| compound | functional | electron barrier from the first layer into the second [eV] | hole barrier from the first layer into the second [eV] | theoretical first layer's gap [eV] | theoretical second layer's gap [eV] |
|---|---|---|---|---|---|
| In0.3125Al0.6875As0.875Sb0.125/In0.1875Al0.8125As0.75Sb0.25 on InP(001) | HSE06 + spin-orbit coupling | 0.145 | -0.048 | 1.535 | 1.631 |
| Ge/Ge0.34375Si0.65625 heterojunction, (001) orientation, at the in-plane lattice constant of Si0.5Ge0.5 | HSE06 + spin-orbit coupling | -0.379 | 0.613 | 0.681 | 0.916 |
| Zn0.375Cd0.625Se/Hg0.5Zn0.1875Cd0.3125Se on InP(001) | HSE06 + spin-orbit coupling | -0.740 | -0.306 | 1.62 | 0.572 |